Computed values

formula & space group & case & method & result \\
\hline
TiAlSi (010) surface & Cmcm & sites: 1 & RPA, on RPBE's structures & OH adsorption energy (RPA) -0.43 eV \\
C10H12Br2O2 & P-1 & - & r2SCAN+rVV10 & electron effective mass 2.10 m_e \\
CaSO$_{4}$·2H$_{2}$O gypsum & - & CB electrons & HSE06 with spin–orbit coupling & thermoelectric power at 600 K and a carrier density of 1e+18 cm⁻³ -503 μV/K; thermoelectric power at 600 K and a carrier density of 1e+19 cm⁻³ -308 μV/K; thermoelectric power at 600 K and a carrier density of 1e+20 cm⁻³ -131 μV/K \\
praseodymium nitride (100) on ceria(110) & - & - & r2SCAN+rVV10 & interfacial work of separation 1.87 J m⁻²; shortest film–substrate distance 2.41 angstrom; potential step due to the interface dipole -0.09 eV \\
Tm(NO$_{3}$)$_{3}$ & P2$_{1}$/c & - & r2SCAN+rVV10 & hole density-of-states effective mass 8.4 m_e; VB effective density of states at 300 K 6.1e+20 cm^-3; energy separation between the two highest valence bands 0.00 eV \\
RbLiTeS$_{3}$ & Cmcm & - & r2SCAN+rVV10 shifted to the HSE06 gap & refractive index for 589 nm light polarised parallel to the a-axis 4.19; refractive index along the b axis at 589 nm 3.18; refractive index at 589 nm for light polarized along c 3.27 \\
Ni$_{7}$Si$_{3}$ & C2/m & - & r2SCAN+rVV10 & ΔE$_{f}$ -0.47 eV atom⁻¹ \\
CsDyMnBr$_{6}$ & P312 & - & r2SCAN+U+rVV10 & total moment (4f moments not included) 5 μB per formula unit; magnetization μ₀M without 4f moments 0.17 T \\
Pb$_{2}$FePaO$_{8}$ & Cmmm & Mössbauer hyperfine parameters of 57Fe & r²SCAN & Fe Mössbauer shift δ (w.r.t. alpha-Fe) 0.55 mm/s; iron quadrupole splitting Δ -0.22 mm/s; iron electric field gradient (V$_{zz}$) -1.28 ×10²¹ V/m²; quadrupole asymmetry parameter for iron 0.28; spin magnetic moment within the sphere around the iron atom 3.91 Bohr magnetons \\
CoAlGe & P4/nmm & -1% (110) biaxial strain & HSE & D(E) averaged from about 0.2 eV below to about 0.2 eV above E$_{F}$ 0.248 states/eV per atom; spin polarisation near the Fermi level 4.52 %; largest atomic spin magnetic moment 0.891 Bohr magnetons; strain energy per atom 2.528 meV per atom; average in-plane stress (tensile positive) -2.963 GPa \\
Ga$_{2}$TiO$_{5}$ & C2/c & - & r²SCAN & ΔE$_{f}$ -2.49 eV atom⁻¹ \\
Y$_{2}$Ge$_{2}$O$_{7}$ & C2/m & - & r²SCAN & shear modulus G 50.0 GPa; Young's modulus (Y) 133 GPa; Poisson's coefficient ν 0.33; mass density 4.66 g cm⁻³; inverse volume compressibility 127 GPa; A$_{U}$ 1.3 \\
C$_{11}$H$_{14}$O$_{8}$ & P2$_{1}$ & - & r2SCAN+rVV10 & ΔE$_{f}$ -0.50 eV atom⁻¹ \\
TiPt$_{2}$S$_{3}$Se$_{3}$ & Cm & - & rev-vdW-DF2 & mean distance between the titanium site and the 6 closest atoms 2.494 angstrom \\
Hf4TiSSe9 & P3m1 & - & HSE06+D3(BJ) & ΔE$_{f}$ -1.49 eV atom⁻¹ \\
Sr2PtSb2 & C2/m & - & r2SCAN+rVV10 & minimum Pt–Sb interatomic distance 2.63 angstrom; minimum Sr–Sb interatomic distance 3.25 angstrom \\